PET-OMat-S (machine-learned potential) predicts that nickel titanium (TiNi) (No. 62) has a cell volume of 109.7 Å³ and a number of formula units Z of 4.
PBEsol predicts that Ti<sub>2</sub>SiGe<sub>3</sub> (No. 8) has a conventional cell volume of 182.6 Å³ and a number of formula units Z of 2.
rMS-RPBEl predicts that AlWTaTi (No. 47) has a volume of the conventional unit cell (Z = 1) of 65.24 Å³ and a volume per atom of 16.31 Å³.
r2SCAN+rVV10 predicts that La<sub>3</sub>O<sub>4</sub>I (No. 123) has a unit cell volume (8 atoms) of 165.1 Å³ and a volume per atom of 20.64 Å³.
r2SCAN predicts that Sn<sub>4</sub>CuAu<sub>3</sub> (No. 12) has a unit cell volume (16 atoms) of 350.3 Å³ and a volume per atom of 21.90 Å³.
r2SCAN gives triiron boride (Fe<sub>3</sub>B) (No. 121) (remark: doubtful) a volume of the conventional unit cell (32 atoms) of 315.2 Å³.
r2SCAN+rVV10 predicts that PbNa<sub>2</sub>I<sub>4</sub> (No. 12) has a volume of the conventional unit cell of 528.4 Å³, a number of formula units Z of 2 and a volume per atom of 37.74 Å³.
PBE0 predicts that LaSbF<sub>6</sub> (No. 8) has a volume of the unit cell (Z = 2) of 230.7 Å³ and a volume per atom of 14.42 Å³.